Simulation summary

Within r²SCAN, Sc4B in P-3m1 is found to have a magnetic moment of 1.6 μB per formula unit. Within r2SCAN+rVV10, InGeCl3 in R3m is found to have a magnetic moment per formula unit of 0.00 μB. NdScSb in I4/mmm was studied in LDA (VWN) (remark: other calculations of this phase find no net moment), where its net magnetic moment equals 4.65 μB/formula unit. Cs3VTe4 in I-43m was studied in r²SCAN, where its net magnetisation equals 0.00 μB per formula unit. Na2GeP2 in Ibam was studied in r2SCAN+rVV10, where its total magnetic moment equals 0.00 μB/formula unit. Within HSE06, β-RbCrCl3 (remark: other calculations of this phase find no net moment) is found to have a magnetic moment of 4.0 μB/formula unit. Within PBEsol, Hf3NbFe4 in P4/mmm (remark: other calculations of this phase find no net moment) is found to have a net magnetisation of 1.01 μB per formula unit. Within r²SCAN, Ba3P6O6N8 in P-3 is found to have a magnetic moment of 0.00 μB per formula unit. V2MoO8 in P-3m1 was studied in r2SCAN+D4, where its total magnetic moment equals 0.00 μB per formula unit. Within r2SCAN+U, Cu4Si3O10 in I4_1/amd is found to have a total spin moment of 0.00 μB per formula unit. Sc2CrMnCSi2 in Cm was studied in PBEsol, where its total magnetic moment per formula unit equals 0.31 μB. Within optB88-vdW+U, ScMn2Si2 in I4/mmm (remark: other calculations of this phase find no net moment) is found to have a total magnetic moment per formula unit of 3.31 μB. Co5PtNi2 in I4/mmm was studied in N12 (remark: another spin order may be lower), where its net magnetic moment equals 9.73 μB/formula unit. Gd2Ni4Si5 in Cmcm was studied in PBE+U (remark: another spin order may be lower), where its total magnetic moment per formula unit equals 14.67 μB. Within r²SCAN, BaV3S6 in P-1 is found to have a net magnetisation of 5.0 μB per formula unit. Within r²SCAN, Li2CuVS4 in P-42m is found to have a magnetic moment of 0.00 μB/formula unit. Within PBEsol+SOC, YCoF6 in R-3 (remark: another spin order may be lower) is found to have a total spin moment of 3.99 μB/formula unit. Ba3SrNi2P2O12 in P-4m2 was studied in r²SCAN (remark: another spin order may be lower), where its magnetic moment equals 6.0 μB per formula unit. Within PBE+U, magnesium cobaltite in Fd-3m is found to have a net magnetisation of 0.00 μB per formula unit. Li2ScIn in Fm-3m was studied in PBE, where its total magnetic moment equals 0.00 μB/formula unit. Within r²SCAN, SiC in Pnnm is found to have a total spin moment of 0.00 μB/formula unit. Within r²SCAN, Tc3Pd in P6_3/mmc is found to have a net moment per formula unit of 0.00 μB. Within r²SCAN, gamma-magnesium orthosilicate is found to have a total magnetic moment per formula unit of 0.00 μB. Within r²SCAN, Zr6Pb2O in P4/mnc is found to have a total magnetic moment per formula unit of 0.00 μB. Within PBEsol, PbFeO3 in Pm-3m is found to have a total spin moment per formula unit of 3.42 μB. Hf7ZrO16 in P1 was studied in PBE0, where its net magnetic moment equals 0.00 μB per formula unit. Pd7Se4 in P-43m was studied in r²SCAN, where its magnetic moment equals 0.00 μB/formula unit. iron palladium in I4_1/amd was studied in HSE06, where its total spin moment per formula unit equals 3.69 μB. Within r²SCAN, Mg6In2N in P4/mmm is found to have a magnetic moment of 0.00 μB per formula unit. Within r2SCAN+rVV10, CuMnTe3 in P-1 is found to have a total spin moment per formula unit of 3.5 μB. NaLiCr2N4 in I-4 was studied in r²SCAN, where its net magnetisation equals 2.0 μB per formula unit. Within SCAN, MnFeAl2 in P4/mmm (remark: other calculations of this phase find no net moment) is found to have a net magnetic moment of 4.71 μB per formula unit.